Calculated properties

r2SCAN+rVV10 predicts that alpha-Ga2O3 (space group R-3c) has a ρ_calc of 6.46 g cm⁻³ and a cohesive energy per atom of 5.02 eV per atom. Measurements on Ga2O3 (R-3c) find a density of 6.4 g/cm³ (α). Measurements on Ga2O3 (β, monoclinic, C2/m) find a cohesive energy of 4.9031 eV per atom (0 K).
r2SCAN+U predicts that Na4Ni5O10 (space group P-1) has a ρ_calc of 4.70 g cm⁻³ and a ΔE vs. competing phases of 0 meV per atom.
r2SCAN + SOC predicts that holes in Ag1 Ba2 Bi1 (space group Fm-3m) (remark: The undoped crystal's own electrons and holes change the coefficient by 10 μV/K or more up to 10¹⁸ per cm³ at 300 K, up to 10¹⁹ at 600 K and up to 10²⁰ at 900 K, and the second set's often at heavier doping and lower temperature too. Those values, of which some even have their sign reversed, hang on the gap, and on giving electrons and holes the same relaxation time. r2SCAN usually makes a gap too narrow. HSE06 gives these bands a gap of 0.23 eV) has a maximum power factor divided by relaxation time at 300 K of 22 ×10¹⁰ W/(m K² s), a maximum power factor divided by relaxation time at 600 K of 63 ×10¹⁰ W/(m K² s) and a maximum power factor divided by relaxation time at 900 K of 100 ×10¹⁰ W/(m K² s).
HSE06+BSE predicts that double perovskite K₂LiAlH₆ has a median optical excitation energy of 5.314 eV.
r2SCAN+U predicts that Co1 Mn1 O6 Y2 (space group P2₁/c) has a root mean square displacement (RMSD) of Mn along the crystallographic a axis at 298 K of 0.054 Å, a u_rms(Mn) along b at 298 K of 0.054 Å, a √⟨u_c²⟩ of Mn at 298 K of 0.054 Å, a root mean square displacement (RMSD) of O along the crystallographic a axis at 298 K of 0.074 Å, a u_rms(O) along b at 298 K of 0.073 Å and a √⟨u_c²⟩ of O at 298 K of 0.075 Å.
r²SCAN gives Gd2 S5 Sn1 (space group Pbam) a m_e* along c of 0.20 m₀, an electron effective mass along b of 0.22 m₀ and a m_e*[100] of 0.46 m₀.
r²SCAN gives a potassium interstitial (Kᵢ) in amorphous Zr₃₃.₃₃O₆₆.₆₇ (site-averaged, E_F at the VBM, referenced to bcc K) (remark: the same calculation in HSE06 failed its lab check; a learned potential made the glass) an E_f (q = +1) of -1.66 eV and an E_f (q = 0) of 1.92 eV.
r²SCAN predicts that ZrPd3 on β-Ga2O3(100) has an interface energy of -0.16 J/m2.
MS2 predicts that α-TeO₂ has a formation enthalpy of -1.07 eV per atom. In experiments on it, the formation enthalpy is -321 kJ/mol, or -1.109 eV/atom (298 K).
r²SCAN gives In1 Sb1 Sn1 (space group F-43m) a lowest zone-centre optic mode frequency (negative when imaginary) of 57.76 cm^-1.
r2SCAN+rVV10 with HSE06 band edges predicts that Sn on Sb's site in Na2AuSb (space group Cmcm) has an E_ZPL (hole capture, initial charge -1) of 0.42 eV, a structural relaxation energy after a defect of charge -1 captures a hole of 0.14 eV, a PL peak position for radiative hole capture by the -1 charge state of 0.29 eV and a PL band width W(300 K) for hole capture by the -1 state of 0.20 eV.
r²SCAN predicts that F6 Gd1 Na2 (space group P321) has an average Bader volume per Na atom of 8.2 Å³, an average Bader volume per Gd atom of 13.1 Å³ and an average Bader volume per F atom of 13.9 Å³.
PBEsol predicts that C4 Cr1 Nb3 (space group Pm-3m) (under biaxial strain of +2% in the (001) plane, other dimensions fixed) (remark: without LO-TO splitting) has a highest phonon wavenumber at q = 0 (without LO–TO splitting) of 624 cm^-1.
Boltzmann equation in r2SCAN+U gives Mg4 O5 V1 (space group R-3m) (temperature: 300) (remark: without scattering by spins) a r2SCAN+U direction-averaged lattice thermal conductivity κ_L at 300 K of 26.2 W/mK, a lowest directional κ_L at 300 K (r2SCAN+U, phonon BTE) of 17.91 W/mK and a r2SCAN+U Boltzmann-transport phonon thermal conductivity anisotropy factor (highest/lowest direction) at T = 300 K of 1.70.
r²SCAN gives Ba2NF (space group Fd-3m) a magnitude of C_Q(N) of 0.121 MHz, a N NQR frequency ν_NQR (highest line) of 0.091 MHz, a principal component of the electric field gradient at the fluorine site of 0.59 ×10²¹ V/m² and a F quadrupolar asymmetry parameter η_Q of 0.00.
r2SCAN with HSE06 band edges gives nitrogen replacing oxygen (N(O)) in Li1 O2 Sc1 (space group I4₁/amd) a 0–0 transition energy for electron capture starting from charge state 0 of 3.60 eV, an avg. phonon energy (e⁻ capture at q = 0) of 69 meV and a luminescence band maximum for radiative capture of an electron by the defect with charge 0 of 2.32 eV.